Computed values

| Crystal | Space group | Method | Sommerfeld coefficient γ in r2SCAN [mJ/(mol K²)] |
|---|---|---|---|
| cubic HfCu$_4$Ag | F$\bar{4}$3m, cubic | r2SCAN with the coupling to phonons | 11.68 |
| orthorhombic Nb$_2$Ge | Cmce, orthorhombic | r2SCAN with the coupling to phonons | 6.27 |